Computed values

GGA-PBEsol gives Ti4RhAu7 (C2/m) a volume of the unit cell (Z = 2) of 390.9 Å³. B3LYP predicts that Y5Si3 (yttrium silicide) (P63/mcm) has a unit cell volume (16 atoms) of 404.0 Å³. MACE-MPA-0 (machine-learned potential) predicts that IrGe2 (iridium germanide) (Fm-3m) has a volume of the conventional unit cell of 210.0 Å³, a number of atoms in the cell of 12 and a volume per atom of 17.50 Å³. GGA-PBEsol predicts that AlIn4As4Sb (R3m) has a cell volume (hexagonal axes) of 850.6 Å³, a number of atoms in the cell of 30 and a volume per atom of 28.35 Å³. r2SCAN meta-GGA predicts that delafossite CuAlO2 (R-3m) has a conventional cell volume (hexagonal axes) of 118.6 Å³ and a number of atoms in the cell of 12. r2SCAN meta-GGA gives ZnLaPO (P4/nmm) a unit cell volume (8 atoms) of 145.0 Å³ and a volume per atom of 18.13 Å³. PET-OMat-S (machine-learned potential) predicts that In4Cd3 (R-3m) (remark: doubtful: it relaxed to a cell whose proportions differ from the given one's by over 8%) has a cell volume (hexagonal axes) of 547.0 Å³, a number of atoms in the cell of 21 and a volume per atom of 26.05 Å³. GGA-PBEsol gives La3AlO (lanthanum aluminum oxide) (Pm-3m) a volume of the unit cell (5 atoms) of 122.6 Å³. r2SCAN meta-GGA predicts that Mg2K2Si2O7 (P-31m) has a volume of the unit cell of 147.0 Å³ and a number of formula units Z of 1. r2SCAN meta-GGA gives BaSi3O7 (Ama2) a cell volume V (88 atoms) of 1310 Å³. r2SCAN+U predicts that TaNiNdCaO6 (P21) has a unit cell volume (Z = 2) of 241.8 Å³ and a volume per atom of 12.09 Å³. SevenNet-0 (machine-learned potential) gives BeCu2GeS4 (Fmm2) a unit-cell volume of 558.8 Å³, a number of atoms in the cell of 32 and a volume per atom of 17.46 Å³.